Simulation summary

Task: estimate the DFT (PBEsol) result for ordered In1.5Ga0.5NAs (P-4m2, no. 115).
Answer: unit cell volume (16 atoms) 318.0 Å³

Q: What does DFT (r2SCAN) give for Ti8NiZn3 (P4/mmm, no. 123)?
A: The cell volume is 187.9 Å³ and the number of atoms in the cell is 12.

Task: estimate the PBE+D3(BJ) result for CsRbSr2Cl6 (Amm2, no. 38).
Answer: volume of the conventional unit cell 660.6 Å³, number of formula units Z 2 and volume per atom 33.03 Å³

Q: What does r²SCAN+U give for Sr3CoTaO7 (I4mm, no. 107)?
A: The unit cell volume (Z = 2) is 325.9 Å³.

Q: What does r²SCAN+rVV10 give for TaMoRh8 (Cmmm)?
A: The cell volume V (20 atoms) is 283.0 Å³.

Q: What does DFT (r2SCAN) give for PbPt2O6 (Pbcn, no. 60)?
A: The cell volume (Z = 4) is 421.9 Å³.

Task: estimate the DFT (LDA) result for o-SiP.
Answer: unit cell volume (48 atoms) 933.6 Å³

Task: estimate the DFT (LDA) result for Ba2NiHg (R3m, no. 160).
Answer: cell volume (hexagonal axes, 12 atoms) 419.4 Å³ and volume per atom 34.95 Å³

Q: What does DFT (r2SCAN) give for TaTc (Pm-3m)?
A: The unit cell volume is 31.88 Å³ and the number of formula units Z is 1.

Task: estimate the DFT (r2SCAN) result for Na2In2Se3Te (C2).
Answer: cell volume V 514.0 Å³ and number of formula units Z 2

Q: What does DFT (PBEsol) give for Co13Ni10B6 (Fm-3m, no. 225)?
A: The cell volume V (116 atoms) is 1092 Å³.

Task: estimate the DFT (r2SCAN) result for Mg3Y2CuAu (Amm2, no. 38).
Answer: unit cell volume 325.4 Å³ and number of atoms in the cell 14

Task: estimate the DFT (r2SCAN) result for AcHg2O (P21/m, no. 11).
Answer: unit cell volume (Z = 2) 198.8 Å³

Q: What does DFT (PBE) give for gray tin (Sn)?
A: The volume of the unit cell is 294.4 Å³ and the number of atoms in the cell is 8.

Task: estimate the DFT (r2SCAN) result for InGaAl2P4 (Amm2).
Answer: volume of the conventional unit cell 346.3 Å³ and number of formula units Z 2

Q: What does DFT (PBEsol) give for Li4NiPdAs4 (C2/m)?
A: The unit cell volume is 340.8 Å³ and the number of formula units Z is 2.

Task: estimate the r²SCAN+rVV10 result for Ca6Te5 (C2/m, no. 12).
Answer: cell volume V (Z = 2) 742.5 Å³

Q: What does PBE+D4 give for ordered AgGa0.5Al0.5O2 (Pc, no. 7)?
A: The unit-cell volume (16 atoms) is 211.7 Å³.

Q: What does DFT (r2SCAN) give for La6In2Ga (P-62m, no. 189)?
A: The conventional cell volume is 300.2 Å³ and the number of atoms in the cell is 9.

Q: What does hybrid DFT (HSE06) give for BaAuSeF (P4/nmm, no. 129)?
A: The cell volume V is 177.5 Å³ and the number of formula units Z is 2.

Task: estimate the DFT (r2SCAN) result for Cs2Ba3Mo3Re2O20 (I-42d).
Answer: volume of the conventional unit cell 2208 Å³ and number of formula units Z 4

Task: estimate the DFT (r2SCAN) result for Ba2MgMoO6 (Fm-3m).
Answer: cell volume V 530.4 Å³ and number of atoms in the cell 40

Task: estimate the r²SCAN+rVV10 result for HfTi2Te4 (C2/m).
Answer: volume of the unit cell 356.4 Å³ and number of atoms in the cell 14

Q: What does DFT (PBEsol) give for BaLaCo2O6 (P4/mmm)?
A: The unit cell volume is 112.1 Å³ and the number of atoms in the cell is 10.

Task: estimate the SevenNet-0 (machine-learned potential) result for Lu2O3 (Pbcn, no. 60).
Answer: conventional cell volume 264.0 Å³ and number of formula units Z 4

Task: estimate the DFT (r2SCAN) result for Sc4In3 (R-3, no. 148).
Answer: cell volume V (hexagonal axes, 42 atoms) 953.8 Å³

Q: What does PET-MAD-S 1.6 (machine-learned potential) give for Mg2GaGe (Amm2, no. 38)?
A: The cell volume V (8 atoms) is 156.7 Å³.

Task: estimate the PBE+D3(BJ) result for CuScSbCl (R3m, no. 160).
Answer: conventional cell volume (hexagonal axes) 259.8 Å³ and number of atoms in the cell 12

Task: estimate the DFT (PBE) result for Ba3Mo4Rh2P6 (I4/mmm).
Answer: cell volume V (Z = 2) 620.7 Å³ and volume per atom 20.69 Å³

Q: What does optB88-vdW give for SrSi (R-3m, no. 166)?
A: The unit-cell volume (hexagonal axes) is 361.4 Å³ and the number of atoms in the cell is 12.

Task: estimate the PET-OMAD-S (machine-learned potential) result for MgZrTe2 (P63/mmc, no. 194).
Answer: volume of the unit cell 195.3 Å³ and number of formula units Z 2

Task: estimate the hybrid DFT (HSE06) result for Cu2GaAlS4 (I-4, no. 82).
Answer: cell volume V 301.0 Å³ and number of formula units Z 2